Simulation summary

- orthorhombic ReB3O8 (space group Amm2): r²SCAN unit cell volume (24 atoms) 296.6 Å³, volume per atom 12.36 Å³
- monoclinic Mg2CuF8 (space group C2/m): SevenNet-l3i5 (machine-learned potential) volume of the unit cell 255.5 Å³, number of atoms in the cell 22
- trigonal Zn4S3Se (space group P3m1): PET-OMAD-S+D3(BJ) (machine-learned potential) cell volume V 155.2 Å³, number of atoms in the cell 8
- orthorhombic CaPb3Se4 (space group Cmmm): r2SCAN+rVV10 unit cell volume 452.8 Å³, number of atoms in the cell 16, volume per atom 28.30 Å³
- HgCdSSe (space group R3m): N12-SX unit cell volume (hexagonal axes) 328.7 Å³, number of formula units Z 3
- monoclinic KGdGeS4 (space group P2_1): r²SCAN conventional cell volume 362.5 Å³, number of atoms in the cell 14
- NbMnFeSn (space group F-43m): PBEsol unit cell volume (Z = 4) 223.7 Å³
- trigonal Fe2Co (space group P-3m1): r²SCAN unit cell volume (6 atoms) 68.46 Å³, volume per atom 11.41 Å³
- rhombohedral BaPd6TiSe2S6 (space group R-3): r²SCAN unit cell volume (hexagonal axes) 923.0 Å³, number of formula units Z 3
- cubic MnFe7 (space group Fm-3m): r²SCAN unit cell volume (32 atoms) 398.1 Å³
- C10H10Cl6IN2P (space group C2/m): r2SCAN+D3(BJ) unit-cell volume 878.6 Å³, number of atoms in the cell 60
- Ba2FePtO6 (space group R-3m): r2SCAN+U cell volume (hexagonal axes, 60 atoms) 823.8 Å³
- Ca2Sc2CAs2 (space group P-6m2): PBEsol conventional cell volume (Z = 1) 158.7 Å³, volume per atom 22.67 Å³
- trigonal TaSiC2 (space group P3m1): r²SCAN unit cell volume 146.4 Å³, number of atoms in the cell 12
- monoclinic Co3Ni3Cu (space group Cm): SevenNet-l3i5 (machine-learned potential) unit cell volume (Z = 2) 152.4 Å³
- hexagonal LaZrB4 (space group P6/mmm): PET-OMAD-S (machine-learned potential) unit cell volume 69.83 Å³, number of formula units Z 1
- hexagonal Rh5Pt (space group P-62m): r2SCAN-L conventional cell volume (6 atoms) 86.24 Å³, volume per atom 14.37 Å³
- In2Al2NAs3 (space group P-4m2): HSE06 unit-cell volume 176.0 Å³, number of formula units Z 1
- orthorhombic AlB3N4 (space group Imm2): PBE+D3(BJ) unit cell volume 164.5 Å³, number of formula units Z 2, volume per atom 10.28 Å³
- trigonal PtOTe (space group P3m1): LDA cell volume V 46.66 Å³, number of atoms in the cell 3
- triclinic Ag2CuO4 (space group P-1): r2SCAN+U volume of the unit cell (Z = 1) 95.97 Å³
- alpha-Ti (space group P63/mmc): GFN1-xTB (tight binding) unit cell volume (2 atoms) 36.52 Å³
- baddeleyite-type TiO2 (space group P21/c): r²SCAN conventional cell volume 116.4 Å³, number of formula units Z 4, volume per atom 9.702 Å³
- rhombohedral TaRu3 (space group R-3m): PBE conventional cell volume (hexagonal axes, 36 atoms) 532.7 Å³, volume per atom 14.80 Å³
- trigonal FePtOsO6 (space group P312): r2SCAN+U cell volume 96.84 Å³, number of formula units Z 1
- hexagonal AlB2 (space group P6/mmm): MACE-MPA-0 (machine-learned potential) cell volume V 25.19 Å³, number of formula units Z 1
- low-cristobalite AlPO4: PBE unit cell volume (24 atoms) 378.0 Å³
- cubic V3Ag (space group Pm-3m): PET-OMat-S (machine-learned potential) cell volume V (4 atoms) 57.99 Å³
- trigonal MgZnO2 (space group P3m1): r²SCAN volume of the conventional unit cell 47.23 Å³, number of formula units Z 1
- hexagonal Mn3Co3GeSiP (space group P-6): r²SCAN unit cell volume (9 atoms) 108.0 Å³, volume per atom 12.00 Å³
- ZrRuSi2 (space group Pmc21): PET-OMat-S (machine-learned potential) unit cell volume 128.0 Å³, number of atoms in the cell 8
- tetragonal LaRh2Zn4 (space group I4/mmm): PBEsol unit cell volume 223.3 Å³, number of atoms in the cell 14